According to LDA, InSH [No. 187] has a unit cell volume of 41.86 Å³ and a number of atoms in the cell of 3. At the PET-OMAD-S (machine-learned potential) level, KZrS2 [No. 166] shows a volume of the conventional unit cell (hexagonal axes) of 260.0 Å³ and a number of formula units Z of 3.